Computed values

Formula & Space group & Theory & Remark & Formation energy [eV per atom] \\
\hline
tetragonal CrMo$_{4}$ & I4/m, No. 87 & r2SCAN meta-GGA & - & 0.1 \\
Mg3Pd4Al2 & P-3m1 & PET-MAD-S 1.6 (machine-learned potential) & - & -0.7 \\
orthorhombic N$_{8}$Si$_{5}$Sr$_{2}$ & Pmn2$_{1}$, No. 31 & r2SCAN meta-GGA & - & -1.4 \\
tetragonal ordered Ga$_{0.8}$Al$_{0.2}$As & I-4, No. 82 & HSE06 hybrid DFT & doubtful: it includes the strain energy of another functional's geometry & -0.5 \\
triclinic C$_{22}$H$_{8}$F$_{8}$I$_{4}$ & P-1, No. 2 & r2SCAN+rVV10 & - & -0.3 \\
tetragonal Ir$_{2}$Nb$_{2}$Sr & I4/mmm, No. 139 & r2SCAN meta-GGA & - & -0.5 \\
tetragonal CuMo$_{2}$Ti$_{3}$ & P4/mmm, No. 123 & optB88-vdW & - & -0.1 \\
Rh2ZnSi2 & P4/mbm & DFT (PBEsol) & - & -0.5 \\
monoclinic Al$_{4}$BaO$_{7}$ & C2/c, No. 15 & r2SCAN meta-GGA & - & -3.3 \\
tetragonal Ga$_{2}$MgMnRh$_{4}$ & P4/mmm, No. 123 & r2SCAN meta-GGA & - & -0.7 \\
rhombohedral Nd(HCO$_{2}$)$_{3}$ & R3m, No. 160 & r2SCAN meta-GGA & - & -1.5 \\
BaSn2S5 & Pccn & DFT (PBEsol) & - & -0.9 \\
tetragonal AlMo$_{2}$Sc & P4mm, No. 99 & r2SCAN meta-GGA & - & -0.2 \\
orthorhombic GaH$_{4}$InK$_{2}$ & Amm2, No. 38 & HSE06 hybrid DFT & - & -0.2 \\
hexagonal CTeZr$_{2}$ & P6$_{3}$/mmc, No. 194 & r2SCAN meta-GGA & - & -1.1 \\
rhombohedral Ce$_{6}$O$_{12}$V & R-3, No. 148 & r2SCAN meta-GGA & - & -3.6 \\